Calculated properties

## Sc2Se2S (space group C2/m, no. 12)
r2SCAN results
average linear thermal expansion coefficient at room temperature: 12.3 ×10⁻⁶ K⁻¹
mean α_L (300–1000 K): 13.0 ×10⁻⁶ K⁻¹
α_L (full QHA, 300 K): 13.1 ×10⁻⁶ K⁻¹
Gruneisen constant at room temperature: 1.21
thermal pressure coefficient γ_V at room temperature: 2.0 MPa/K
zero-point volume expansion: 0.51 % of volume

## stannite-type Cu2HgGeS4
r2SCAN results
average linear thermal expansion coefficient at room temperature: 10.4 ×10⁻⁶ K⁻¹
mean α_L (300–1000 K): 11.3 ×10⁻⁶ K⁻¹
α_L (full QHA, 300 K): 11.0 ×10⁻⁶ K⁻¹
Gruneisen constant at room temperature: 1.23
thermal pressure coefficient γ_V at room temperature: 2.3 MPa/K
zero-point volume expansion: 0.59 % of volume

## orthorhombic magnesium germanium nitride
r2SCAN results
average linear thermal expansion coefficient at room temperature: 4.5 ×10⁻⁶ K⁻¹
mean α_L (300–1000 K): 6.3 ×10⁻⁶ K⁻¹
α_L (full QHA, 300 K): 4.6 ×10⁻⁶ K⁻¹
Gruneisen constant at room temperature: 0.89
thermal pressure coefficient γ_V at room temperature: 2.1 MPa/K
zero-point volume expansion: 0.81 % of volume

## X2-LSO (space group C2/c, no. 15)
r2SCAN results
average linear thermal expansion coefficient at room temperature: 5.8 ×10⁻⁶ K⁻¹
mean α_L (300–1000 K): 7.0 ×10⁻⁶ K⁻¹
α_L (full QHA, 300 K): 6.0 ×10⁻⁶ K⁻¹
Gruneisen constant at room temperature: 0.81
thermal pressure coefficient γ_V at room temperature: 1.9 MPa/K
zero-point volume expansion: 0.63 % of volume